HSE12 predicts that Mn3NP (Cmcm) (spins alternating (100) planes) has a computed band gap of 0.00 eV.

r2SCAN+rVV10 with HSE06 band edges gives monolayer MoTe2/Ta(110) (remark: this method failed a lab check: a barrier's change between two contacts, against spectra) an electron barrier of 0.674 eV and a hole barrier of 0.702 eV.